CoAu7 in I4/mmm, no. 139 by HSE12s => V/N 17 Å³/atom
InAl4P4N in Imm2 by r2SCAN => bulk elastic modulus 99 GPa
indium niobate (InNbO4) in C2/m, no. 12, In_i defect, Δμ at the growth limit of lowest defect ΔHf by r2SCAN with HSE06 band edges (remark: further charges may be stable) => defect formation enthalpy with the Fermi energy at midgap -0.26 eV
HfNbSnS6 in P312, no. 149 by HSE06+D3(BJ) => theoretical VBM–CBM gap 0.0 eV
Y4C2TeS in P-6m2, no. 187 by r2SCAN => energy width ΔE of the hyperbolic window 0.16 eV, mean imaginary dielectric constant ε₂ due to interband transitions at wavelengths of 800 to 2500 nm 4.6
W3ReS2Se6 in Pm, no. 6, neutral V_Se defect (site 5 of 6), 24-site supercell, all Δμ = 0 relative to the elemental phases by rVV10 => defect formation energy 1.9 eV
Mg2Si2PSbAs2 in C2, no. 5, biaxial ε∥ = +1.5%, (001) plane by vdW-DF3-opt1 => strain energy per atom 3.197 meV per atom, half-trace of the in-plane stress tensor (compression negative) 1.497 GPa
ScBiS2 in C2/c, -1.6% uniaxial strain along [010] by PBEsol => DOS near EF (about ±0.2 eV) 0.133 states/eV per atom, uniaxial stress σ (positive in tension) -1.099 GPa